r2SCAN predicts that InSn₃Ge₄ in P-43m has a conventional cell volume (Z = 1) of 230.4 Å³.
r2SCAN+rVV10 gives Zn₂Ga₂S₅ in P-4 a conventional cell volume of 368.3 Å³ and a number of atoms in the cell of 18.
r2SCAN predicts that SrYb₄Si₅O₁₇ in P2₁/m has a conventional cell volume (Z = 2) of 694.4 Å³.
PBE gives Zn4S2SeTe in Cm a conventional cell volume of 368.8 Å³ and a number of formula units Z of 2.
MACE-MPA-0+D3(BJ) (machine-learned potential) gives Cs₂BiSbO₄ in P1 a conventional cell volume of 570.9 Å³ and a number of atoms in the cell of 24.
LDA predicts that SiGe₃ in Imm2 has a conventional cell volume of 338.7 Å³, a number of formula units Z of 4 and a volume per atom of 21.17 Å³.
PBEsol predicts that MnRh₅Co₂ in I4/mmm has a conventional cell volume (16 atoms) of 201.0 Å³ and a volume per atom of 12.56 Å³.
PBEsol predicts that Y8Zn2In in C2/m has a conventional cell volume (22 atoms) of 585.3 Å³ and a volume per atom of 26.60 Å³.
r2SCAN predicts that La6Pd7Bi6 in Cm has a conventional cell volume (38 atoms) of 1010 Å³.
rev-vdW-DF2 gives VCdI4 in C2/m a conventional cell volume (12 atoms) of 406.7 Å³ and a volume per atom of 33.89 Å³.
r2SCAN+D3(BJ)-ATM gives C₂₂H₁₈N₄O₆S₂ in P2₁/c a conventional cell volume of 1023 Å³ and a number of atoms in the cell of 104.
rev-vdW-DF2 gives ZrPtS4 in Imma a conventional cell volume (Z = 4) of 493.3 Å³.
RPBE gives HfMoV2O8 in P2 a conventional cell volume (12 atoms) of 152.2 Å³.
r2SCAN gives rock-salt HfC in Fm-3m a conventional cell volume (Z = 4) of 99.47 Å³.
PBEsol gives BeCd3Se2Te2 in Pmm2 a conventional cell volume of 222.6 Å³ and a number of atoms in the cell of 8.
r2SCAN+rVV10 gives SnSe in F-43m a conventional cell volume of 298.6 Å³ and a number of formula units Z of 4.
HISS+SOC predicts that CsK₂BiF₆ in R3 has a conventional cell volume (hexagonal axes) of 660.7 Å³ and a number of formula units Z of 3.
r2SCAN+rVV10 predicts that LaZn3In in Cmme has a conventional cell volume (Z = 4) of 413.6 Å³ and a volume per atom of 20.68 Å³.
PBEsol predicts that Li₂NaPb in Fm-3m has a conventional cell volume of 335.6 Å³ and a number of formula units Z of 4.
Stillinger-Weber (force field) gives Cd₂Hg₃Se₂Te₃ in Cm a conventional cell volume of 626.4 Å³ and a number of formula units Z of 2.
r2SCAN gives MgMn2Zn3S2Se4 in Cm a conventional cell volume of 553.9 Å³, a number of formula units Z of 2 and a volume per atom of 23.08 Å³.
PBEsol predicts that Na₃SbTe₄ in Cmmm has a conventional cell volume of 476.9 Å³, a number of formula units Z of 2 and a volume per atom of 29.81 Å³.
PBEsol gives lead carbonate (PbCO₃) in R3m a conventional cell volume (hexagonal axes) of 195.8 Å³ and a number of formula units Z of 3.
PBE gives 2H-SiGe a conventional cell volume of 88.33 Å³ and a number of atoms in the cell of 4.
r2SCAN predicts that Ba₂Ga₄TeSe₇ in Pm has a conventional cell volume of 423.4 Å³ and a number of atoms in the cell of 14.
PBE gives Ni7Ga in Fm-3m a conventional cell volume (32 atoms) of 358.1 Å³.
r2SCAN+rVV10 predicts that MgCdTeSe in I212121 has a conventional cell volume of 486.7 Å³ and a number of formula units Z of 4.
r2SCAN+U+rVV10 predicts that TlFe₂Br₆ in C2 has a conventional cell volume (36 atoms) of 1237 Å³ and a volume per atom of 34.35 Å³.
r2SCAN+D3(BJ) predicts that CdAsI in P2₁/m has a conventional cell volume of 202.4 Å³, a number of formula units Z of 2 and a volume per atom of 33.74 Å³.
r2SCAN gives NaLi₂Se₉ in Imm2 a conventional cell volume of 591.0 Å³, a number of formula units Z of 2 and a volume per atom of 24.62 Å³.
MACE-MPA-0 (machine-learned potential) gives Hf₃TiO₈ in Immm a conventional cell volume of 293.1 Å³ and a number of formula units Z of 2.
rVV10 predicts that TiSn2NbS8 in P3m1 has a conventional cell volume of 260.8 Å³, a number of formula units Z of 1 and a volume per atom of 21.74 Å³.